Computed values

Task: estimate the r2SCAN+rVV10 with HSE06 band edges result for cubic KZnF3(100) grown on cubic KMgF3(100).
Answer: valence band offset E_v(KZnF3) − E_v(KMgF3) 1.34 eV and conduction band offset E_c(KZnF3) − E_c(KMgF3) -2.08 eV

Q: What does r2SCAN+rVV10 give for BaGaSbS4 (P21/m, monoclinic)?
A: The hole eff. mass (b direction) is 0.74 m_0, the hole effective mass at 3° from [101] is 1.8 m_0 and the hole effective mass at 13° from [10−1] is 7.1 m_0.